Computed values

Task: estimate the DFT (PBE) result for Ga₃In₂PSb₄ (R3m, #160).
Answer: conventional cell volume (hexagonal axes) 921.0 Å³ and number of atoms in the cell 30

Task: estimate the rev-vdW-DF2 result for Ni₂S₂Tl (I4/mmm, #139).
Answer: volume of the conventional unit cell (10 atoms) 179.7 Å³ and volume per atom 17.97 Å³

Q: What does r2SCAN+rVV10 give for K₃NiO₂ (P4₂/mnm, #136)?
A: The cell volume V is 246.9 Å³ and the number of atoms in the cell is 12.

Task: estimate the DFT (PBEsol) result for B₂CLaNi₂ (I4/mmm, #139).
Answer: unit cell volume 136.4 Å³ and number of atoms in the cell 12

Q: What does SevenNet-l3i5 (machine-learned potential) give for L12 CrPt₃?
A: The unit cell volume is 60.27 Å³, the number of formula units Z is 1 and the volume per atom is 15.07 Å³.

Q: What does PBE0 give for BaO₉Si₄ (C2/m, #12)?
A: The volume of the conventional unit cell (Z = 4) is 828.2 Å³.

Task: estimate the PET-MAD-S 1.6 (machine-learned potential) result for double perovskite Ba₂MgO₆W (Fm3̄m, #225).
Answer: conventional cell volume 532.8 Å³ and number of formula units Z 4

Q: What does DFT (r2SCAN) give for CoMnN2 (R3m)?
A: The conventional cell volume (hexagonal axes) is 123.0 Å³ and the number of atoms in the cell is 12.